compound  space group  system  theory  result
cubic Li₆SbO₅I  F4̄3m  same cell size and shape as Li₆PO₅I  r2SCAN+D3(BJ)-ATM  lowest optical phonon at the zone centre (negative if imaginary) 89.12 cm⁻¹; mean electronic relative permittivity 3.489; long-wavelength refractive index (mean over directions) 1.868; birefringence (extraordinary less ordinary index) 0.000
CuCo5  Cmmm  +1.5% biaxial strain in the (100) plane  DFT (LDA)  calculated band gap 0.00 eV